formula & space group & functional & result \\
\hline
Sr$_{3}$Zn$_{2}$ & P4/mbm & r²SCAN & elastic constant C$_{11}$ 34.9 GPa; elastic constant C$_{12}$ 9.9 GPa; elastic constant C$_{13}$ 21.8 GPa; elastic constant C$_{33}$ 25.4 GPa; elastic constant C$_{44}$ 15.1 GPa; elastic constant C$_{66}$ 11.7 GPa \\
Ac$_{2}$AgIn$_{3}$ & Cm & r²SCAN & ε$_{2}$ at 0.5 eV excluding the intraband (Drude) term 45; ε$_{2}$ at 0.75 eV excluding the intraband (Drude) term 48; ε$_{2}$ at 1 eV excluding the intraband (Drude) term 38; ε$_{2}$ at 1.25 eV excluding the intraband (Drude) term 31; ε$_{2}$ at 1.5 eV excluding the intraband (Drude) term 27; ε$_{2}$ at 2 eV excluding the intraband (Drude) term 21 \\